Compound, Case, Method, Monoisotopic lattice thermal conductivity [W/mK], Volumetric heat capacity at constant volume [MJ/(m³ K)], Specific-heat-weighted anharmonic phonon linewidth in percent of frequency, Size of cubic forces relative to harmonic forces in per cent for classical thermal motion
quadruple perovskite Ti4Cu3CaO12, temperature: 300 K, r2SCAN, 6.5, 3.18, 3.2, 15